Computed values

## Nb$_{6}$W in Fmmm
DFT (PBEsol) results
unit cell volume: 479.7 Å³
number of atoms in the cell: 28

## F$_{7}$Fe$_{4}$O in P2$_{1}$
r2SCAN+U results
unit cell volume: 285.8 Å³
number of formula units Z: 2

## CuOSc$_{2}$ in R3m
HSE06 hybrid DFT results
unit cell volume (hexagonal axes, Z = 3): 177.0 Å³
volume per atom: 14.75 Å³

## Mn$_{3}$RuSe$_{8}$ in R$\bar{3}$
PET-OMat-S (machine-learned potential) results
unit cell volume (hexagonal axes, 36 atoms): 604.7 Å³
volume per atom: 16.80 Å³

## CaGa$_{3}$La$_{2}$ in P4/mmm
r2SCAN meta-GGA results
unit cell volume (Z = 1): 156.1 Å³

## Ba$_{4}$Nb$_{14}$O$_{23}$ in Cmmm
r2SCAN meta-GGA results
unit cell volume (82 atoms): 1079 Å³
volume per atom: 13.16 Å³

## Bi$_{6}$Li$_{2}$PbSn in R3m
r2SCAN+rVV10 results
unit cell volume (hexagonal axes, 30 atoms): 937.8 Å³
volume per atom: 31.26 Å³

## ordered TiGe$_{0.5}$Si$_{1.5}$ in P2/c
DFT (PBEsol) results
unit cell volume: 171.0 Å³
number of atoms in the cell: 12

## ordered Sn$_{0.2}$Si$_{0.8}$ in I$\bar{4}$m2
PET-OMat-S (machine-learned potential) results
unit cell volume: 461.8 Å³
number of atoms in the cell: 20

## H$_{3}$NaO$_{4}$Si in P2$_{1}$3
r2SCAN+rVV10 results
unit cell volume: 373.0 Å³
number of formula units Z: 4
volume per atom: 10.36 Å³

## Mg$_{3}$Rh$_{4}$Sn$_{4}$ in Immm
r2SCAN meta-GGA results
unit cell volume (22 atoms): 404.4 Å³

## MoN$_{4}$TiZr$_{2}$ in Pmm2
r2SCAN meta-GGA results
unit cell volume (8 atoms): 87.56 Å³
volume per atom: 10.94 Å³

## Ag$_{3}$Al$_{2}$Co$_{2}$ in C2/m
EAM (force field) results
remark: doubtful: it relaxed to a cell whose proportions differ from the given one's by over 8%
unit cell volume: 213.3 Å³
number of atoms in the cell: 14

## B2 ZrPd in Pm-3m
DFT (PBE) results
unit cell volume (2 atoms): 37.68 Å³

## Cu$_{2}$Hf$_{3}$Ir in P$\bar{3}$m1
r2SCAN meta-GGA results
unit cell volume (Z = 1): 101.3 Å³

## C$_{3}$NZr$_{4}$ in R$\bar{3}$m
r2SCAN meta-GGA results
unit cell volume (hexagonal axes, Z = 3): 307.9 Å³

## CO2 in Cc
MACE-MPA-0 (machine-learned potential) results
unit cell volume: 199.8 Å³
number of atoms in the cell: 24

## S in P3121
DFT (PBE) results
remark: doubtful
unit cell volume: 97.00 Å³
number of atoms in the cell: 3

## Ni$_{16}$Sc$_{6}$Si$_{7}$ in Fm$\bar{3}$m
r2SCAN meta-GGA results
unit cell volume (Z = 4): 1464 Å³

## Cl$_{4}$Si in I$\bar{4}$2m
DFT-LDA results
unit cell volume (Z = 2): 246.1 Å³

## MgBe(SO4)2 in C2
r2SCAN meta-GGA results
unit cell volume (Z = 2): 325.0 Å³

## AcCH in C2/m
r2SCAN meta-GGA results
unit cell volume (12 atoms): 219.6 Å³
volume per atom: 18.30 Å³

## willemite-II Si3N4 in I-43d
MACE-MPA-0 (machine-learned potential) results
unit cell volume: 273.0 Å³
number of atoms in the cell: 28
volume per atom: 9.751 Å³

## baddeleyite-type TiO2 in P21/c
r2SCAN meta-GGA results
unit cell volume (12 atoms): 116.0 Å³